DFT results

At the HSE level, orthorhombic Mg2Pt5Si (magnesium platinum silicide) in Pbam shows a calculated band gap of 0.00 eV.
According to LDA (VWN)+SOC, tetragonal intermetallic CaLaRh2 in P4/mmm has a calculated band gap of 0.00 eV.
At the HSE level, BaIrAuSb2 in P4/nmm shows a calculated band gap of 0.00 eV.
According to r2SCAN+U, Y2Mn2O5 in Cm has a calculated band gap of 2.37 eV.